DFT results

Ti₂Co₃Sn [P3̄m1, No. 164] was studied in r2SCAN meta-GGA, where its ρλ figure of merit along the worst transport axis equals 49.8 ×10⁻¹⁶ Ω m² and its spin polarisation of the current equals 100 %. Within r2SCAN meta-GGA, MnFeAs [P6̄2m, No. 189] is found to have a main component V_zz of the EFG tensor at Mn of 2.89 ×10²¹ V/m², a Mn-site field-gradient asymmetry parameter of 0.25, a size of the Mn NMR quadrupolar coupling C_Q of 23.1 MHz, a highest zero-field quadrupole resonance frequency of the Mn nuclei of 6.83 MHz, a main component V_zz of the EFG tensor at Fe of 3.71 ×10²¹ V/m² and a Fe-site field-gradient asymmetry parameter of 0.05. HgCd5Se2Te4 [P3m1] was studied in r2SCAN meta-GGA, where its softest optical mode frequency at q = 0 (negative if unstable) equals 17.00 1/cm, its orientation-averaged phonon thermal conductivity at 300 K equals 1.687 W/m·K, its lattice thermal conductivity perpendicular to the c axis at 300 K equals 1.865 W/m·K and its isotopically pure lattice thermal conductivity κ_pure at 300 K, averaged over x, y and z equals 1.699 W/m·K. TaNb₄Sn [C2/m, No. 12] was studied in r2SCAN meta-GGA, where its volume-specific absorption cross-section σ_abs/V of a small sphere in H₂O (400–700 nm) equals 12 μm²/μm³ and its volume-specific absorption cross-section σ_abs/V of a small sphere in H₂O (700–1350 nm) equals 4.4 μm²/μm³. P4/mmm Ba₂Nb₅O₉(001) on a P4₂/mnm zinc antimonate (100) substrate was studied in r2SCAN+rVV10 (remark: this method failed a lab check: work of separation), where its work of separation equals 2.24 J/m^2. Ti₃VAl₂ [Cmmm, No. 65] was studied in r2SCAN meta-GGA, where its modulus of elasticity in shear equals 48.3 GPa, its modulus of elasticity in tension equals 128 GPa, its Poisson's coefficient ν equals 0.33, its crystallographic density D_x equals 4.34 g/cm^3, its bulk modulus of elasticity equals 123 GPa and its universal anisotropy factor A_U equals 5.3. Within r2SCAN+rVV10, Ga₈Bi₃Sb₅ [P4̄, No. 81] is found to have a heat of formation of -0.1 eV atom⁻¹. A (1 2 1)-oriented surface of ZrTiVMnGe₂ [Pmc2₁, No. 26] was studied in r2SCAN meta-GGA, where its surface formation energy equals 1.8 J/m^2. Within r2SCAN meta-GGA, Ti₂V₂W₃ [R3̄m, No. 166] is found to have a mean Bader charge on titanium atoms of 1.16 e, a mean Bader charge on vanadium atoms of 0.48 e and a mean Bader charge on tungsten atoms of -1.09 e. Within r2SCAN meta-GGA, Ca₃LaPt₈ [R3m, No. 160] is found to have a bulk elastic modulus of 149 GPa. Within r2SCAN meta-GGA, Rh₅PdPt₆ [Immm, No. 71] is found to have a net magnetization of 0.5 μ_B/atom. The As vacancy in MgZn₂(AsO₄)₂ [P2₁/c, No. 14] (in the growth that favours it most) was studied in r2SCAN with HSE06 band edges, where its E_form (E_F at midgap) equals 6.52 eV. K₂CoO₂ [P2₁/c, No. 14] was studied in r2SCAN+U, where its C11 equals 44.4 GPa, its C12 equals 28.8 GPa, its C13 equals 26.1 GPa, its C22 equals 57.0 GPa, its C23 equals 27.2 GPa and its C33 equals 59.5 GPa. Within r2SCAN+rVV10, KMgAsI₆ [P312, No. 149] is found to have a 3p orbital population per K atom (occupied states) of 6.0, a band center ε_3p − E_VBM of occupied K states of -12.81 eV, a 4s orbital population per As atom (occupied states) of 2.0, a band center ε_4s − E_VBM of occupied As states of -9.79 eV, a 4p orbital population per As atom (occupied states) of 2.7 and a 5p orbital population per I atom (occupied states) of 5.4. LiCaGdSe₃ [C2/m, No. 12] was studied in r2SCAN meta-GGA, where its 5d orbital population per Gd atom (occupied states) equals 1.9, its 4f orbital population per Gd atom (occupied states) equals 7.1, its band center ε_4f − E_VBM of occupied Gd states equals -4.58 eV, its 4p orbital population per Se atom (occupied states) equals 5.0 and its band center ε_4p − E_VBM of occupied Se states equals -1.83 eV. Ga₂Te₂Se [Cc, No. 9] was studied in r2SCAN and r2SCAN+rVV10, where its maximum polar-mode LO frequency ω_LO equals 258 1/cm. Within r2SCAN meta-GGA, Y₂Rh₅GaB₂ [P4/mbm, No. 127] is found to have an average imaginary part of the interband relative permittivity (800–2500 nm) of 31. B₇AsP₆ [R3m, No. 160] was studied in r2SCAN meta-GGA, where its crystallographic density D_x equals 3.34 g/cm^3, its energy above the lowest-energy combination of other phases equals 17 meV per atom and its cohesive energy E_c equals 5.17 eV atom⁻¹. Within r2SCAN meta-GGA, Ca3MnN3 [Cmcm] is found to have a largest atomic magnetic moment of 1.56 μB, a μ_0M of 0.00 T and an energy advantage of parallel spin alignment over the best alternative arrangement of -33 meV per magnetic atom. Within r2SCAN+rVV10 with HSE06 band edges, interstitial H in Ag2InAlTe4 [I-4] (in the growth that favours it most) is found to have an E_form (E_F at midgap) of 1.86 eV. Within r2SCAN+rVV10, C₁₆H₁₃FO₃S [P1̄, No. 2] is found to have a convex hull distance ΔE_hull of 232 meV per atom, a cohesive energy E_c of 5.10 eV atom⁻¹ and a crystallographic density D_x of 1.54 g/cm^3. Within PET-OMat-S (machine-learned potential), MgAgScTe₃ [Cm, No. 8] is found to have a bulk elastic modulus of 34 GPa. Within r2SCAN meta-GGA, a (1 1 1)-oriented surface of FeAl₃ [P4₂/mnm, No. 136] (half a layer of Al termination above Al, from the bulk band edges) is found to have an E_vac − E_VBM of 4.4 eV. Within r2SCAN meta-GGA, Zr₂NiPd₃Al₂ [P3m1, No. 156] is found to have a DOS(E_F) of 0.67 per eV per atom.